When lanthanum americium nitride (La4AmN5) in I4, tetragonal is calculated with DFT-HSE06, the theoretical lowest direct bandgap is 0.66 eV.
We ran r2SCAN shifted to the HSE06 gap on gadolinium aluminate perovskite and found that its refractive index along the a axis at 589 nm is 1.95, its n_b(589 nm) is 1.93 and its n_c(589 nm) is 1.96.
We ran r2SCAN+rVV10 on ytterbium oxychloride in R-3m, rhombohedral (T = 600 K) and found that its lattice thermal conductivity along the a axis is 8.6 W/(m K), its lattice contribution to the b-axis thermal conductivity is 8.6 W/(m K) and its κ_L,c is 0.79 W/(m K).
We ran DFT-r2SCAN on PNO in Cc (+1.5% biaxial strain in the (001) plane) and found that its total energy per atom referenced to zero strain is 0.980 meV/atom and its ⟨σ_∥⟩ (tension positive) is 1.241 GPa.
When amorphous Ni61Si33Ta6 is calculated with DFT-r2SCAN (remark: a learned potential made the glass; some cells are partly ordered; this method failed its lab check), the thermal conductivity κ at 100 K is 1.82 W/(m K), the thermal conductivity κ at 150 K is 2.60 W/(m K), the thermal conductivity κ at 200 K is 3.31 W/(m K), the thermal conductivity κ at 250 K is 4.00 W/(m K), the thermal conductivity κ at 400 K is 6.00 W/(m K) and the thermal conductivity κ at 500 K is 7.33 W/(m K).
When barium indium neptunium oxide (BaInNpO6) in P-31c, trigonal is calculated with DFT-r2SCAN, the nearest-neighbour Np–O distance is 2.02 angstrom, the nearest-neighbour In–O distance is 2.17 angstrom and the nearest-neighbour Ba–O distance is 2.71 angstrom.
When a lead atom occupying an aluminum lattice site (PbAl) in zirconium copper aluminum silicide (Zr3CuAl3Si2) in P31m, trigonal (site fraction 1/9) is calculated with DFT-r2SCAN, the electronic DOS in a window of about ±0.4 eV centered on the Fermi energy is 0.386 states/eV per atom.
When intermetallic Ca2Pd5Au4 in Fmmm, orthorhombic is calculated with DFT-r2SCAN, the imaginary part of the interband dielectric function at 3 eV is 8.8 and the imaginary part of the interband dielectric function at 5 eV is 5.0.
When MnPt3 in Cmmm is calculated with DFT-r2SCAN, the elastic constant C44 is 114 GPa, the elastic constant C55 is 67.5 GPa and the elastic constant C66 is 106 GPa.
We ran r2SCAN+rVV10 with HSE06 band edges on a magnesium monovacancy (VMg) in strontium magnesium bismuth antimonide (Sr2MgBiSb) in Cmc21, orthorhombic (remark: further charges may be stable) and found that its E_ZPL (electron capture, initial charge -1) is 1.02 eV.
When cesium arsenide in Fm-3m, cubic is calculated with DFT-r2SCAN, the frequency of the lowest Γ-point optical mode (negative values denote imaginary frequencies) is 46.88 1/cm.
We ran DFT-r2SCAN on a defect pair of an antimony atom occupying a silicon lattice site and an oxygen interstitial defect (Sb_Si–O_i) in zinc-blende SiGe (ordered alloy structure) and found that its E_b for (Sb_Si–O_i)^+ from Sb_Si^+ + O_i^0 (positive = bound) is -0.06 eV.
We ran r2SCAN+D4 on Ba2Ga2Al2Se5S3 in P1, triclinic and found that its static dielectric constant ε_0 is 8.
We ran HSE12s+SOC on tantalum niobium carbide (TaNbC2) in Pmmn, orthorhombic and found that its electronic DOS in a window of about ±0.2 eV centered on the Fermi energy is 0.261 states/eV per atom.
When orthorhombic lutetium tungstate is calculated with DFT-r2SCAN (remark: with most of the surface rearranged), the elongation ratio of the Wulff shape is 1.07, the degree of flatness of the equilibrium particle shape is 1.29, the Wulff area fraction of the main facet family is 40 %, the Wulff-averaged surface energy is 0.55 J/m^2, the energy of formation of a 5 nm nanocrystal is -2.736 eV atom⁻¹ and the particle sphericity from the Wulff construction is 0.87.
We ran DFT-r2SCAN on ScCu2Zn2 in P21/m and found that its spectral reflectance R(λ) at 450 nm is 51 %, its spectral reflectance R(λ) at 550 nm is 56 %, its spectral reflectance R(λ) at 633 nm is 58 % and its spectral reflectance R(λ) at 650 nm is 59 %.
When double perovskite barium holmium niobate is calculated with DFT-r2SCAN (remark: 4f levels left out), the energy above the ground-state hull is 0.0 meV/atom and the crystallographic density D_x is 6.95 g/cm^3.
We ran r2SCAN+rVV10 on mercury beryllium selenide (HgBe4Se5) in I-4, tetragonal and found that its theoretical energy gap is 2.9 eV.
When GaSiPS in P3m1, trigonal (T = 300 K) is calculated with r2SCAN+rVV10, the median group velocity of heat-carrying phonons along the direction of lowest thermal conductivity is 1.4 km/s and the median relaxation time of heat-carrying phonons along the lowest-κ direction is 86 ps.
We ran MACE-MPA-0 (machine-learned potential) on a (100) slab of zirconium cobalt germanide (ZrCoGe) in P4/nmm, tetragonal (film 7.6 angstroms in thickness) and found that its specific surface energy is 2.1 J/m^2.
We ran DFT-HSE06 on a nickel atom occupying a scandium lattice site (NiSc) in BiSc(BO3)2 in R-3, rhombohedral and found that its (+/0) donor level above the valence band is 0.32 eV, its (+/0) donor level below the conduction band is 4.81 eV, its (0/-) acceptor level above the valence band is 0.48 eV, its (0/-) acceptor level below the conduction band is 4.65 eV, its (-/3-) transition level above the valence band is 4.96 eV and its (-/3-) transition level below the conduction band is 0.16 eV.
When tantalum tungsten nitride (Ta2WN3) in P-6, hexagonal is calculated with DFT-PBEsol, the electronic DOS in a window of about ±0.2 eV centered on the Fermi energy is 0.372 states/eV per atom.
When K2ThSnS4 in P2/m is calculated with r2SCAN+SOC, the E_f is -1.6 eV atom⁻¹.
When the (010) surface of GdP5 in P21/m (ending in half a plane of GdP over P) is calculated with DFT-r2SCAN, the tensile surface stress τ averaged over in-plane directions is 1.0 N/m.
We ran DFT-r2SCAN on calcium cobalt silicide (CaCo3Si2) in P6/mmm, hexagonal and found that its magnitude of the Co quadrupole coupling constant is 53.6 MHz, its Co NQR frequency ν_NQR (highest line) is 11.4 MHz, its principal component of the electric field gradient at the silicon site is -4.08 ×10²¹ V/m² and its asymmetry parameter of the electric field gradient at Si is 0.02.
We ran DFT-r2SCAN on cobalt monophosphide in Pnma, orthorhombic and found that its magnetization is 0.15 T and its spin polarization P at the Fermi energy is 53 %.
We ran DD-RSH-CAM on Sr3CaS2O2 in P4/mmm, tetragonal and found that its theoretical energy gap is 4.5 eV.
When a selenium monovacancy (VSe) in Ba6Te3SeS2 in C2/m, monoclinic is calculated with DFT-HSE06 (remark: further charges may be stable), the (2+/+) double donor level above the valence band is 1.18 eV, the (2+/+) double donor level below the conduction band is 1.17 eV, the (+/0) donor level above the valence band is 2.23 eV and the (+/0) donor level below the conduction band is 0.12 eV.
We ran DFT-HSE06 on strontium calcium silver arsenide (SrCaAg2As2) in P-3m1, trigonal and found that its theoretical energy gap is 0.3 eV.
When KAg2FeV2O8 in P-3, trigonal is calculated with r2SCAN+U, the n(V 3d) per atom summed over filled states is 3.0, the DOS-weighted average of E − E_VBM over occupied V 3d states is -3.65 eV, the n(O 2p) per atom summed over filled states is 4.9 and the DOS-weighted average of E − E_VBM over occupied O 2p states is -2.86 eV.
We ran DFT-HSE06 on a chlorine atom occupying an oxygen lattice site (ClO) in yttrium oxytungstate in P212121, orthorhombic (site at 0.18 0.64 0.82, multiplicity 4, Wyckoff letter a) and found that its (+/0) donor level above the valence band is 3.79 eV and its (+/0) donor level below the conduction band is 1.20 eV.
We ran OFR2 on sodium aluminum gallium sulfide (Na2AlGaS4) in I-4, tetragonal and found that its E_f is -1.2 eV atom⁻¹.